Calculated properties

Crystal & Space group & System & experiment & Method & Remark & Result \\
\hline
a-B$_{0.7}$Ca$_{0.3}$O$_{1.35}$ deposited on 4H-SiC & - & - & - & r2SCAN with hybrid band edges & a learned potential made the glass & valence band offset (barrier for holes) 3.42 eV \\
MgCdHgS$_3$ & Cm, No. 8 & - & - & r2SCAN meta-GGA & - & hole eff. mass (directional harmonic avg.) 0.427 m_e; Voigt–Reuss–Hill shear modulus 17.49 GPa; isotropic Young's modulus in the Voigt–Reuss–Hill (VRH) scheme 47.81 GPa; Poisson's ratio from the Hill-averaged bulk and shear moduli 0.367; longitudinal acoustic velocity (polycrystalline average) 4.133 km s⁻¹ \\
(321) La$_2$NbO$_5$ surface & I4/m, No. 87 & O-terminated, with O and LaNbO beneath, from the bulk band edges & - & HSE06 hybrid DFT & - & CBM depth below vacuum 3.68 eV \\
GeSe & Ama2, No. 40 & - & - & r2SCAN+D4 & - & rigidity modulus 14 GPa; Young's modulus of elasticity 35 GPa \\
TiS$_2$(0001)/4H SiC(10$\bar{1}$0) heterojunction & - & - & - & r2SCAN+rVV10 with HSE06 band edges & - & band offset VBM(film) − VBM(substrate) 1.59 eV; band offset CBM(film) − CBM(substrate) -0.940 eV \\
(001) VAl$_{12}$ surface & Im$\bar{3}$, No. 204 & 3.8 Å film & - & r2SCAN meta-GGA & - & net spin moment 0.29 Bohr magnetons per atom \\
Hf$_4$Se & I$\bar{4}$2d, No. 122 & - & - & r2SCAN meta-GGA & - & α$_s$ (opaque sample) 45 %; visible transmittance T$_{vis}$ at a film thickness of 10 nm 20 %; spectral extent of optical hyperbolicity 0.00 eV; average imaginary part of the interband relative permittivity (800–2500 nm) 37 \\
MgCd$_4$S$_5$ & I$\bar{4}$, No. 82 & substitutional aluminum impurity at the magnesium site (AlMg) & - & HSE06 hybrid DFT & - & (0/+1) charge transition level above the VBM 2.54 eV; (0/+1) charge transition level below the CBM 0.04 eV \\
Y$_3$BO$_3$N$_2$ & P$\bar{6}$m2, No. 187 & - & - & r2SCAN meta-GGA & - & net spin moment 0.00 Bohr magnetons per atom \\
SrAl2Se4 & Cccm & electrons & - & r2SCAN with spin–orbit coupling & - & maximum power factor divided by relaxation time at room temperature 13 ×10¹⁰ W/(m K² s) \\
Ni$_2$Pd$_8$Zn & C2/m, No. 12 & - & - & r2SCAN meta-GGA & - & calculated electronic band gap 0.00 eV \\
Ba$_2$CrN$_3$ & P$\bar{1}$, No. 2 & neutral nitrogen monovacancy (VN), site 2i at 0.4 0.85 0.89, N-rich & - & r2SCAN meta-GGA & - & energy of formation 2.85 eV \\
IrCu & P$\bar{3}$m1, No. 164 & - & - & r2SCAN meta-GGA & - & calculated electronic band gap 0.00 eV \\
Ca$_3$Cu$_4$Zn$_4$ & I$\bar{4}$3m, No. 217 & - & - & r2SCAN meta-GGA & - & orbital-resolved DOS at E$_F$ for Ca 3d (eV⁻¹ per Ca atom) 0.38; orbital-resolved DOS at E$_F$ for Cu 3d (eV⁻¹ per Cu atom) 0.070; orbital-resolved DOS at E$_F$ for Zn 3d (eV⁻¹ per Zn atom) 0.005 \\
ZnBe3Se4 & P-43m & - & - & diffusion Monte Carlo on cohesion (with LDA's fixed nodes, against r2SCAN) & - & change in cohesive energy on going from DFT to diffusion QMC -0.18 eV per atom \\
Mn$_2$Ga$_2$Si & P$\bar{3}$m1, No. 164 & - & - & r2SCAN meta-GGA & - & mean Mn Bader volume 11.8 Å3; mean Ga Bader volume 16.2 Å3; mean Si Bader volume 16.1 Å3 \\
Ag$_3$SeF & P2$_1$/c, No. 14 & - & - & HSE06 hybrid DFT & - & calculated electronic band gap 0.73 eV \\
gamma-LiFeO$_2$ & - & - & LiFeO2 (cubic, Fm-3m): density 4.368 g/cm³ (single crystal) & r2SCAN+U & - & mass per unit volume 4.40 g/cc; decomposition energy ΔE$_d$ (compound minus competing phases) -60 meV atom⁻¹ \\
C19H16CrO3Si & P-1 & - & - & r2SCAN+rVV10 & - & principal component of the electric field gradient at the chromium site 3.27 ×10²¹ V/m²; asymmetry parameter of the electric field gradient at Cr 0.22; absolute value of the nuclear quadrupole coupling constant of chromium 11.8 MHz; frequency of the uppermost Cr NQR line 5.97 MHz; principal component of the electric field gradient at the silicon site 2.90 ×10²¹ V/m²; asymmetry parameter of the electric field gradient at Si 0.85 \\
VCrMn2 & Fm-3m & - & - & r2SCAN meta-GGA & - & V magnetic moment -2.08 μB; Cr magnetic moment -2.98 μB; Mn magnetic moment 3.35 μB \\
LiNi$_3$O$_4$ & C2/m, No. 12 & - & - & r2SCAN+U & - & bulk modulus B$_0$ 179 GPa \\
CrSi$_4$O$_{10}$ & P$\bar{1}$, No. 2 & - & - & r2SCAN+U & - & E$_{hull}$ 95 meV atom⁻¹; mass per unit volume 2.34 g/cc \\
Ta3V & Fm-3m & (110) surface, 6.8 Å film & - & MVS & - & average DOS within approximately ±0.2 eV of the Fermi level 1.312 states/eV per atom \\
(10$\bar{2}$) TlIn$_5$S$_7$ surface & P2$_1$/m, No. 11 & - & - & r2SCAN+rVV10 & - & surface energy 0.41 J/m² \\